Calculated properties

According to r2SCAN meta-GGA, In3GaAsPSb2 (space group Cm) (-1.5% biaxial strain in the (001) plane) has an atomic volume of 28.9 Å³/atom.
According to Boltzmann equation in r²SCAN+rVV10, Sr3CeS7 (space group Imm2) has a ratio of coherence conductivity κc to total lattice thermal conductivity κL at 300 K (BTE with the r2SCAN functional) of 5.74 %, a max-to-min anisotropy ratio of the phonon thermal conductivity at 300 K from r²SCAN BTE calculations of 1.36, a minimum over directions of the lattice thermal conductivity κl at 300 K from r2SCAN Boltzmann transport of 2.31 W m-1 K-1, an average phonon linewidth-to-frequency ratio at 300 K from the Boltzmann transport equation with r2SCAN of 1.94 % and a mean κ_lat at T = 300 K obtained by solving the phonon Boltzmann equation with r2SCAN force constants of 2.74 W m-1 K-1.
At the r2SCAN meta-GGA level, Na2ZnSi2O6 (space group C2/c) shows a computed E_gap of 4.29 eV.
In experiments on AgInTe2 (chalcopyrite, I-42d), the density is 6.12 g/cm³ (X-ray) and the bulk modulus is 29.6 GPa. According to r²SCAN+rVV10, AgInTe2 (space group P-4m2) has a shear modulus μ of 13.4 GPa, a Young's modulus of 36.7 GPa, a ν of 0.36, a density of 5.94 g/cm³, a bulk modulus of 45.0 GPa and a universal anisotropy factor AU of 1.0.